Computed values

[r²SCAN+rVV10] zinc aluminate spinel (space group Fd-3m): magnetic moment = 0.00 μB/formula unit
[r2SCAN] cubic HfRu3B (space group Pm-3m): magnetic moment = 0.00 μB/formula unit
[r2SCAN] Y6Fe13Sb (space group I4/mcm) (remark: the magnetic order is undecided): magnetic moment = 0.00 μB/formula unit
[PBEsol] orthorhombic IrBi2 (space group Pnnm): magnetic moment = 0.00 μB/formula unit
[r2SCAN] trigonal SrGaSiH (space group P3m1): magnetic moment = 0.00 μB/formula unit
[r2SCAN] hexagonal NaAlSnO4 (space group P-6): magnetic moment = 0.00 μB/formula unit
[r2SCAN] monoclinic Lu2B4O8(C2O4) (space group C2): magnetic moment = 0.00 μB/formula unit
[r2SCAN] monoclinic LaAg2O4 (space group C2/c): magnetic moment = 0.00 μB/formula unit
[HISS] tetragonal DyAgSb2 (space group P4/nmm) (remark: other calculations of this phase find no net moment): magnetic moment = 4.96 μB/formula unit
[r²SCAN+U] tetragonal Mg14CoFeO16 (space group P4/mmm): magnetic moment = 0.00 μB/formula unit
[r²SCAN+rVV10] hexagonal In2Bi (space group P63/mmc): magnetic moment = 0.00 μB/formula unit
[PBEsol] Zr2Cd (space group I4/mmm): magnetic moment = 0.00 μB/formula unit
[PBE] hexagonal CsScSn2S6 (space group P63/mcm): magnetic moment = 0.00 μB/formula unit
[HISS] Y2Mn2CoNiGe4 (space group C222) (remark: another spin order may be lower): magnetic moment = 10.58 μB/formula unit
[r2SCAN] orthorhombic VFeB6 (space group Pmmn): magnetic moment = 0.00 μB/formula unit
[r2SCAN] tetragonal KMnBe3As3 (space group P4mm): magnetic moment = 0.00 μB/formula unit
[PBE] hexagonal Os5ZnB4 (space group P-6m2): magnetic moment = 0.00 μB/formula unit
[r2SCAN] tetragonal VZn2Ge (space group P4/mmm) (remark: another spin order may be lower): magnetic moment = 1.67 μB/formula unit
[PBEsol+U] hexagonal DyCo3B2 (space group P6/mmm) (remark: other calculations of this phase find no net moment): magnetic moment = 4.99 μB/formula unit
[r2SCAN] trigonal Na3PtAu11Pb3 (space group P3m1): magnetic moment = 0.00 μB/formula unit
[r2SCAN] ScBeSiP (space group P4/nmm): magnetic moment = 0.00 μB/formula unit
[r²SCAN+U] Cs3Fe2W9O30 (space group Cm) (remark: the magnetic order is undecided): magnetic moment = 7.00 μB/formula unit
[HSE06] monoclinic Cs2SnTe3 (space group C2/m): magnetic moment = 0.00 μB/formula unit
[r2SCAN] monoclinic CuMgO2 (space group C2/m): magnetic moment = 0.00 μB/formula unit